Within r²SCAN+rVV10, AuSn₂Sb₂ (#55) is found to have an energy above hull of 134 meV/atom, a cohesive energy of 3.21 eV/atom, a states at Fermi level of 0.43 per eV per atom, an unenhanced Sommerfeld coefficient of 5.10 mJ/(mol K²), a density of 8.66 g/cm³ and a formation energy with spin-orbit coupling of 0.057 eV/atom.
Within DFT-r2SCAN, Sc₆RuZn₅ (#65) is found to have an energy above hull of 0.0 meV/atom, a cohesive energy of 3.62 eV/atom, a states at Fermi level of 0.65 per eV per atom, an unenhanced Sommerfeld coefficient of 18.4 mJ/(mol K²) and a density of 5.34 g/cm³.
K₂AsH (#63) was studied in r²SCAN, harmonic, at constant volume, where its harmonic heat capacity at 298 K by r2SCAN equals 86.0 J/(mol K).
Within DFT-r2SCAN, Sc8RuZn2 (C2/m) is found to have an energy above hull of 15 meV/atom, a cohesive energy of 4.06 eV/atom, a states at Fermi level of 0.55 per eV per atom, an unenhanced Sommerfeld coefficient of 14.2 mJ/(mol K²) and a density of 4.27 g/cm³.
Within DFT-r2SCAN, Sr₃CaIr₈ (#160) is found to have an energy above hull of 50 meV/atom, a cohesive energy of 5.74 eV/atom, a states at Fermi level of 0.64 per eV per atom, an unenhanced Sommerfeld coefficient of 18.2 mJ/(mol K²), a density of 13.6 g/cm³ and a formation energy with spin-orbit coupling of -0.379 eV/atom.
Sr₅Cr₂N₆ (#15) was studied in DFT-r2SCAN, where its isochoric heat capacity (50 K) equals 62 J/(mol K), its isochoric heat capacity (100 K) equals 138 J/(mol K), its isochoric heat capacity (200 K) equals 224 J/(mol K), its isochoric heat capacity (298 K) equals 265 J/(mol K), its isochoric heat capacity (600 K) equals 307 J/(mol K) and its isochoric heat capacity (1000 K) equals 317 J/(mol K).
Within DFT-r2SCAN, Ca₆In₅Bi (#65) is found to have an energy above hull of 61 meV/atom, a cohesive energy of 2.86 eV/atom, a states at Fermi level of 0.34 per eV per atom, an unenhanced Sommerfeld coefficient of 9.7 mJ/(mol K²), a density of 4.92 g/cm³ and a formation energy with spin-orbit coupling of -0.628 eV/atom.
Within r²SCAN+rVV10, KTl₂ReBr₈ (#10) is found to have an energy above hull of 89 meV/atom, a cohesive energy of 2.93 eV/atom, a states at Fermi level of 0.26 per eV per atom, an unenhanced Sommerfeld coefficient of 7.2 mJ/(mol K²), a density of 5.35 g/cm³ and a formation energy with spin-orbit coupling of -0.778 eV/atom.